Task: estimate the GGA-PBEsol result for ordered NbSe0.2S0.8 (space group #187).
Answer: bulk modulus 192 GPa

Q: What does r2SCAN+rVV10 give for a-Hf-Al-O (cation ratio Hf:Al = 70:30) (remark: a learned potential made the glass)?
A: The harmonic heat capacity (100 K) is 0.124 J/(g K), the harmonic heat capacity (150 K) is 0.189 J/(g K), the harmonic heat capacity (200 K) is 0.244 J/(g K), the harmonic heat capacity (250 K) is 0.286 J/(g K), the harmonic heat capacity (300 K) is 0.317 J/(g K) and the harmonic heat capacity (400 K) is 0.359 J/(g K).

Task: estimate the HSE result for Sc2TiVO6 (space group R3) (remark: not the ground state; doubtful: it includes the strain energy of another functional's geometry).
Answer: energy of formation -3.3 eV per atom

Q: What does GGA-PBEsol give for ordered SnS0.2Se0.8 (space group #139)?
A: The volume is 26 Å³ per atom.

Q: What does r²SCAN give for ZrSi2 (zirconium disilicide) (space group #70)?
A: The mean Bader charge (Zr) is 1.38 e and the mean Bader charge (Si) is -0.69 e.

Q: What does r²SCAN give for the (0001) facet of AlRhO3 (space group #161) (remark: may be polar)?
A: The surface energy is 1.9 J/m².

Task: estimate the r2SCAN shifted to the HSE06 gap result for Cs2Li2CdF6 (space group #12).
Answer: refractive index at long wavelengths 1.48, electronic permittivity 2.20, refractive index at 589 nm 1.49, birefringence at long wavelengths 0.014, birefringence at 589 nm 0.015 and Abbe number 82

Task: estimate the r2SCAN with HSE06 band edges result for Ge vacancy in ZnBeGe2N4 (space group I-4) (site 2d at 0 0.5 0.75) (remark: further charges may be stable).
Answer: unpaired electrons (charge -2) 2, unpaired electrons (charge -3) 1 and unpaired electrons (charge -4) 0.00

Task: estimate the r²SCAN result for the (001) facet of CrPd3Au (space group #15) (t_film = 9.0 Å) (remark: not the ground state).
Answer: density of states within about 0.2 eV of the Fermi level 0.888 states/eV per atom, spin polarisation near the Fermi level 62.56 % and largest spin moment on one atom 3.842 μB

Task: estimate the r2SCAN+rVV10 with HSE06 band edges result for cubic GaP(110) covered by rhombohedral BiAlO3(11-20).
Answer: valence offset (film less substrate) -2.21 eV and conduction offset (film less substrate) -0.739 eV

Task: estimate the r2SCAN+rVV10 result for PdRu11O48 (space group C2) (remark: the magnetic order is undecided).
Answer: net moment 0.0 μB per atom

Task: estimate the HSE result for the (01-12) surface of Ba3CaRu2O9 (space group P-3m1) (ending in half a plane of O over BaRu, from the bulk band edges).
Answer: surface ionization energy 5.5 eV